face-centered cubic Pt(100)/CsCl-type HoMg(100) interface | r2SCAN+rVV10 | work of separation: 5.20 J/m2 | minimum atom–atom distance between film and substrate: 2.51 angstrom | ΔΦ (film relative to the substrate): 2.79 eV
ZrHfCN [P4/mmm] | SCAN (remark: doubtful: it includes the strain energy of another functional's geometry) | formation energy: -1.57 eV atom⁻¹
PtScMg [I4mm] | HSE06 | C13: 63.25 GPa | C33: 95.99 GPa | C44: 55.88 GPa | Poisson's ratio (Hill): 0.287 | longitudinal acoustic velocity (polycrystalline average): 4.284 km/s | transverse elastic wave velocity in the polycrystal: 2.343 km/s
YScCu2Ge2 [P-3m1] | r2SCAN (remark: metallic, and in good metals electrons carry most of the heat) | K/μ: 1.61 | P-wave velocity VP: 5.40 km/s | shear wave velocity: 3.15 km/s | average elastic wave velocity vm: 3.49 km/s | ΘD: 399 K | theoretical minimum κL: 0.96 W m-1 K-1
SrAu2In2 [P4/nmm] | r2SCAN | Sr-site Vzz: 1.12 ×10²¹ V/m² | asymmetry parameter of the electric field gradient at Sr: 0.00 | Sr NQCC (absolute value): 8.29 MHz | Sr NQR frequency ν_NQR (highest line): 1.38 MHz
YbPmS3 [Cmcm] | r2SCAN | volume per atom: 23.1 A^3/atom
Rh2Eu3H12 [P-3m1] | HSE06 | calculated smallest direct gap: 1.49 eV
TlCaCd4O(OH)6F5 [Pm] | r2SCAN+rVV10 | shear modulus G: 28 GPa | Young's modulus (Y): 77 GPa